First-principles data

Ba5Ir2O9 in P321 (at 600 K) was studied in DFT (r2SCAN), where its frequency at which the normalised accumulated lattice thermal conductivity for 100 nm crystallites reaches 50% equals 42 cm^-1 and its frequency at which the normalised accumulated lattice thermal conductivity for 100 nm crystallites reaches 90% equals 160 cm^-1.